compound  symmetry  method  static dielectric constant
Ti2O3(C2O4)  C2/m  r2SCAN+rVV10  17.9